DFT results

crystal; symmetry; system; method; surface ionisation energy [eV]
GaBe2CuSe4; I-42m; (110) surface, CuGaSe2-terminated, with Be2Se2 beneath, from the bulk band edges; DFT-HSE06; 5.8